First-principles data

chalcopyrite AgInSe2 [I-42d] by r2SCAN => conventional cell volume 449.1 Å³, number of formula units Z 4, volume per atom 28.07 Å³
K4Cu3PdF12 [#229] by r2SCAN => conventional cell volume 539.6 Å³, number of formula units Z 2
Au2BrF [I41md] by r2SCAN+D3(BJ)-ATM => conventional cell volume (Z = 4) 355.0 Å³, volume per atom 22.19 Å³
CsRh3PbS2 [#166] by r2SCAN => conventional cell volume (hexagonal axes, Z = 3) 558.8 Å³
Ba2Au3Sn6 [#189] by r2SCAN => conventional cell volume (Z = 1) 308.3 Å³, volume per atom 28.03 Å³
Ge2SeTe [#166] by PBEsol => conventional cell volume (hexagonal axes) 282.7 Å³, number of atoms in the cell 12
Zn5S2Se2Te [#107] by PBEsol => conventional cell volume 390.6 Å³, number of formula units Z 2
Sr2CuH6 [#164] by r2SCAN => conventional cell volume (9 atoms) 99.90 Å³, volume per atom 11.10 Å³
BaZnCu2P2 [P-3m1] by r2SCAN => conventional cell volume (Z = 1) 107.8 Å³
RbKPtC2 [#156] by r2SCAN => conventional cell volume 125.5 Å³, number of atoms in the cell 5
Li2SrTaNbS7 [#65] by PBEsol => conventional cell volume (48 atoms) 942.0 Å³
Ga5N3As2 [#5] by HSE06 => conventional cell volume 302.4 Å³, number of atoms in the cell 20
TaPtAl [Imma] by r2SCAN+rVV10 => conventional cell volume 185.1 Å³, number of formula units Z 4
AlSe [#58] by r2SCAN+D4 => conventional cell volume 210.0 Å³, number of atoms in the cell 8, volume per atom 26.25 Å³
Rh5Ge [#12] by r2SCAN => conventional cell volume (Z = 2) 165.8 Å³, volume per atom 13.82 Å³
Cu8Zn2Al [#71] by r2SCAN => conventional cell volume 279.0 Å³, number of atoms in the cell 22, volume per atom 12.68 Å³
Na2Zn3GeAs4 [C222] by PBEsol => conventional cell volume (20 atoms) 427.3 Å³
La2PtMgN [#123] by r2SCAN => conventional cell volume 107.3 Å³, number of formula units Z 1
Zr2Ti [I4/mmm] by HSEsol => conventional cell volume (Z = 2) 122.3 Å³
Cs2ZrF6 [#164] by optB88-vdW => conventional cell volume (9 atoms) 174.4 Å³
InGaAsSb [#156] by PBE => conventional cell volume 119.3 Å³, number of formula units Z 1
Ti4SnS10 [#12] by r2SCAN+D3(BJ) => conventional cell volume 600.2 Å³, number of formula units Z 2
Ag2SnTe3 [#36] by HSE06 => conventional cell volume (24 atoms) 812.7 Å³, volume per atom 33.86 Å³
LiCuP2S6 [#84] by r2SCAN => conventional cell volume (20 atoms) 444.2 Å³, volume per atom 22.21 Å³